Simulation summary

stannite Cu2HgSnSe4 (space group I-42m) (+1.5% uniaxial strain along [110]) was studied in r2SCAN, where its lowest zone-centre optic mode frequency (negative when imaginary) equals 35.30 1/cm.
CaIn2Se4 (space group Cccm) was studied in r2SCAN+rVV10, where its root-mean-square displacement of Ca along one axis at 0 K equals 0.062 Å, its root-mean-square displacement of In along one axis at 0 K equals 0.043 Å and its root-mean-square displacement of Se along one axis at 0 K equals 0.046 Å.
trigonal Al1 N4 Sc2 Y1 (space group P3m1) was studied in PBEsol, where its static dielectric constant κ equals 14.
Li migration by the interstitial mechanism in Ga2O3 (β-phase, charge +1) was studied in HSE06 (remark: this method missed its lab check), where its Em along [0 1 0] equals 0.35 eV.